HSE06 run on TiNiCuSi2 (space group I-4m2) finished: C33 = 293.0 GPa, C44 = 79.95 GPa, Voigt-Reuss-Hill Poisson ratio ν_VRH = 0.319, polycrystalline longitudinal sound velocity = 6.702 km s⁻¹, isotropic aggregate V_S = 3.453 km s⁻¹, Θ_D (elastic) = 489.6 K